Simulation summary

With r2SCAN, we obtain for ZrTa3Nb4 (space group #123) a small-sphere absorption in water over the 400–700 nm range of 17 μm²/μm³ and a small-sphere absorption in water over the 700–1350 nm range of 3.5 μm²/μm³.
With r2SCAN+rVV10, we obtain for La3SbN (space group P63/mmc) a small-sphere absorption in water over the 400–700 nm range of 17 μm²/μm³ and a small-sphere absorption in water over the 700–1350 nm range of 11 μm²/μm³.
With r2SCAN, we obtain for Sr3Pd2As4 (space group #12) a small-sphere absorption in water over the 400–700 nm range of 13 μm²/μm³ and a small-sphere absorption in water over the 700–1350 nm range of 5.8 μm²/μm³.
With r2SCAN, we obtain for YZrZn3 (space group #63) a small-sphere absorption in water over the 400–700 nm range of 23 μm²/μm³ and a small-sphere absorption in water over the 700–1350 nm range of 6.7 μm²/μm³.
With r2SCAN+rVV10, we obtain for MgSn4Te5 (space group #166) a small-sphere absorption in water over the 400–700 nm range of 8.2 μm²/μm³ and a small-sphere absorption in water over the 700–1350 nm range of 1.3 μm²/μm³.
With r2SCAN, we obtain for Ce6Mg23C (space group #225) a small-sphere absorption in water over the 400–700 nm range of 15 μm²/μm³ and a small-sphere absorption in water over the 700–1350 nm range of 3.9 μm²/μm³.
Calculations on Sr2RhGe2 (space group #12) with r2SCAN yield a small-sphere absorption in water over the 400–700 nm range of 20 μm²/μm³ and a small-sphere absorption in water over the 700–1350 nm range of 6.8 μm²/μm³.
Calculations on Pd4Au3Pb (space group I4/mmm) with r2SCAN yield a small-sphere absorption in water over the 400–700 nm range of 20 μm²/μm³ and a small-sphere absorption in water over the 700–1350 nm range of 4.8 μm²/μm³.
With r2SCAN, we obtain for Ta4MoMn (space group #123) a small-sphere absorption in water over the 400–700 nm range of 9.9 μm²/μm³ and a small-sphere absorption in water over the 700–1350 nm range of 4.3 μm²/μm³.
With r2SCAN, we obtain for WRuRhPt (space group #47) a small-sphere absorption in water over the 400–700 nm range of 6.7 μm²/μm³ and a small-sphere absorption in water over the 700–1350 nm range of 2.5 μm²/μm³.
Calculations on Ca2PdCuSb2 (space group #187) with r2SCAN yield a small-sphere absorption in water over the 400–700 nm range of 17 μm²/μm³ and a small-sphere absorption in water over the 700–1350 nm range of 9.0 μm²/μm³.
With r2SCAN, we obtain for L11 NiCu (space group #166) a small-sphere absorption in water over the 400–700 nm range of 18 μm²/μm³ and a small-sphere absorption in water over the 700–1350 nm range of 4.4 μm²/μm³.